Simulation summary

Task: estimate the DFT-r2SCAN result for tetragonal disilver oxide (space group No. 136).
Answer: E_f -0.08 eV per atom
Experimentally, Ag2O (Pn-3m) has a formation enthalpy of -30.56 kJ/mol (298 K).

Q: What does r2SCAN+D3(BJ) give for CuGeO3 (space group R3c)?
A: The magnetization M is 0.20 μ_B/atom.

Task: estimate the DFT-PBEsol result for Si substituting for Al in Pd3Al (space group P4/mbm) (1 in 8).
Answer: average DOS within approximately ±0.4 eV of the Fermi level 0.583 states/eV per atom

Q: What does M06-SX give for NiAs-type SnCu?
A: The theoretical energy gap is 0.00 eV.

Task: estimate the HSE06 with spin–orbit coupling result for hole carriers in trigonal Ba₃CaGe₂O₆ (space group No. 164).
Answer: thermoelectric power (TEP) at 600 K with doping of 1e+18 per cubic centimetre 590 uV/K, thermoelectric power (TEP) at 600 K with doping of 1e+19 per cubic centimetre 393 uV/K, thermoelectric power (TEP) at 600 K with doping of 1e+20 per cubic centimetre 205 uV/K and thermoelectric power (TEP) at 600 K with doping of 1e+21 per cubic centimetre 67 uV/K

Task: estimate the the study of a defect (r2SCAN, against HSE06's band edges) result for the Hᵢ defect in orthorhombic Be₄Po₃Se (space group No. 31).
Answer: defect formation energy at mid-gap under the most favorable growth conditions 1.00 eV

Task: estimate the r2SCAN+rVV10 result for monoclinic Sr₆Sb₂AsS (space group No. 14).
Answer: total spin moment M_spin with spin–orbit coupling (SOC) 0.97 μB per formula unit

Q: What does DFT-r2SCAN give for TaPdPt (space group Ama2)?
A: The real dielectric function ε1(633 nm) is 20 and the imaginary part of the dielectric function at 633 nm is 14.

Task: estimate the DFT-PBEsol result for rhombohedral In₂Ga₂Al₃N₇ (space group No. 160).
Answer: lowest Γ-point phonon frequency excluding acoustic modes (imaginary reported as negative) 53.10 cm-1

Q: What does HSE06 with spin–orbit coupling give for conduction-band electrons in rhombohedral Ba₂AuN (space group No. 166)?
A: The thermoelectric power (TEP) at 900 K with doping of 1e+18 per cubic centimetre is -473 uV/K, the thermoelectric power (TEP) at 900 K with doping of 1e+19 per cubic centimetre is -391 uV/K, the thermoelectric power (TEP) at 900 K with doping of 1e+20 per cubic centimetre is -208 uV/K and the thermoelectric power (TEP) at 900 K with doping of 1e+21 per cubic centimetre is -81 uV/K.

Q: What does DFT (LDA) give for monoclinic Y₄N₂SSe₂ (space group No. 12)?
A: The conduction-band effective mass is 0.70 m_e.

Q: What does HISS give for orthorhombic FePd₃Ag (space group No. 63) (remark: doubtful: it relaxed to a cell whose proportions differ from the given one's by over 8%)?
A: The theoretical energy gap is 0.00 eV.